| crystal | symmetry | functional | result |
|---|---|---|---|
| trigonal Rh2Pd | P-3m1 | r2SCAN meta-GGA | unit cell volume 42.33 Å³; number of atoms in the cell 3 |
| monoclinic Sb2Te2O7 | C2/m | MACE-MPA-0+D3(BJ) (machine-learned potential) | unit-cell volume (Z = 2) 341.5 Å³; volume per atom 15.52 Å³ |
| monoclinic Cd3Sn3Bi2AsSb3 | Cm | PET-OMAD-S (machine-learned potential) | unit cell volume (24 atoms) 815.0 Å³; volume per atom 33.96 Å³ |
| orthorhombic LiCaP | Pnma | r2SCAN meta-GGA | unit-cell volume 228.0 Å³; number of atoms in the cell 12 |
| tetragonal magnesium orthogermanate | I-42d | DFT (PBEsol) | cell volume (Z = 4) 338.7 Å³ |
| Tl4SrBr6 | R-3c | r2SCAN+rVV10 | unit cell volume (hexagonal axes) 2286 Å³; number of formula units Z 6; volume per atom 34.64 Å³ |
| orthorhombic BiSnGeO5 | Pnn2 | r2SCAN+rVV10 | cell volume (Z = 8) 822.4 Å³ |
| hexagonal Ru9Al3B8 | P-62m | r2SCAN meta-GGA | unit cell volume 210.0 Å³; number of formula units Z 1 |
| rhombohedral Li2PbGeS3 | R3m | r2SCAN meta-GGA | unit-cell volume (hexagonal axes) 421.1 Å³; number of atoms in the cell 21 |
| orthorhombic Sm2GeB2O8 | Pbcn | r2SCAN meta-GGA | unit cell volume 566.8 Å³; number of atoms in the cell 52 |
| tetragonal copper dibromide | I-42d | GAM | volume of the conventional unit cell 360.8 Å³; number of formula units Z 4; volume per atom 30.07 Å³ |
| hexagonal TbCu2Al3 | P6/mmm | HSE06 hybrid DFT | unit cell volume 100.3 Å³; number of atoms in the cell 6 |